Task: estimate the RPA, on RPBE's structures result for the (110) surface of Pd3P (Pnma) (sites: 1).
Answer: E_ads(O) from the RPA 0.37 eV

Q: What does RPA, on RPBE's structures give for the (1 1 0) Nb3CP surface (Cmcm) (sites: 1)?
A: The E_ads(O) from the RPA is -2.69 eV.